When Na2CaZnF6 (space group Fm-3m) is calculated with PBEsol+D3, the computed smallest direct gap is 4.462 eV.
We ran DFT (PBEsol) on LaAlTa2O8 (space group Cmmm) and found that its computed smallest direct gap is 2.638 eV.
We ran DFT (PBEsol) on RbAlSe2O8 (space group P-3m1) (at 16 GPa) and found that its computed smallest direct gap is 3.468 eV.
When the (1 0 0) face of BeCdSe2 (space group Pna2_1) (film thickness 13.5 Å) is calculated with TASK, the computed smallest direct gap is 3.274 eV.
When KAuSe (space group Cmcm) is calculated with DFT-LDA (remark: doubtful: it relaxed to a cell whose proportions differ from the given one's by over 8%), the computed smallest direct gap is 2.011 eV.
When the (11-20) face of AuCuF6 (space group R-3) (film thickness 10.6 Å) is calculated with HSE06 hybrid DFT (remark: doubtful), the computed smallest direct gap is 1.008 eV.
When ThTlInF6 (space group P-6) (+3% biaxial strain in the (0001) plane, other dimensions held) is calculated with DFT (PBEsol), the computed smallest direct gap is 2.647 eV.
We ran GW (G0W0@HSE06) on γ-Ge3N4 (space group Fd-3m) (+2% uniaxial strain along [001]) and found that its computed smallest direct gap is 3.473 eV.